DFT-r2SCAN run on GdMnSi (gadolinium manganese silicide) [P4/nmm] finished: formation energy = -0.65 eV per atom
r²SCAN+U run on CuO6P2 [C2/c] finished: calculated band gap = 2.99 eV
rSCAN run on AuPS2 [Cm] (remark: doubtful: it includes the strain energy of another functional's geometry) finished: formation energy = -0.15 eV per atom
DFT-r2SCAN run on Hf-Co-Cu compound Hf2Co3Cu4 [Fmmm] finished: mean Bader charge (Hf) = 1.62 e, mean Bader charge (Co) = -0.46 e, mean Bader charge (Cu) = -0.47 e
HSE06 with spin–orbit coupling run on SrSbF5 [Pbcm], electrons finished: Seebeck coefficient at 600 K (doping 1e+18 per cm³) = -618 μV/K, Seebeck coefficient at 600 K (doping 1e+19 per cm³) = -422 μV/K, Seebeck coefficient at 600 K (doping 1e+20 per cm³) = -238 μV/K, Seebeck coefficient at 600 K (doping 1e+21 per cm³) = -88 μV/K
DFT-r2SCAN run on Cu-Al compound CuAl [Cm] finished: plasma frequency = 5.62 eV, rms Fermi velocity = 8.43 ×10⁵ m/s, resistivity times mean free path = 14.6 ×10⁻¹⁶ Ω m², lowest plasma frequency = 5.58 eV, highest plasma frequency = 5.67 eV, resistivity times mean free path along best axis = 13.6 ×10⁻¹⁶ Ω m²
r²SCAN+rVV10 with HSE06 band edges run on In2Te3 (indium telluride) [I4_1md], tin-on-indium substitution (Sn(In)) finished: transition level above valence band (+1/0) = 0.86 eV, transition level below conduction band (+1/0) = 1.06 eV, transition level above valence band (0/-1) = 1.05 eV, transition level below conduction band (0/-1) = 0.86 eV
DFT-r2SCAN run on Mg3IrGa3Ge2 (magnesium iridium gallium germanide) [P-62m] (remark: doubtful) finished: density of states within about 0.2 eV of the Fermi level = 0.364 states/eV per atom